First-principles data

Formula; Symmetry; Functional; Contrast of the mask's dense lines [%]; Mask's difference in best focus between two pitches [nm]
ScNi4In; F-43m; Meep, on r2SCAN+rVV10; 93.3; 13.5
AlB2; P6/mmm; Meep, on r2SCAN; 96.3; 4.7
BiPtO; P4/nmm; Meep, on r2SCAN; 95.2; 7.4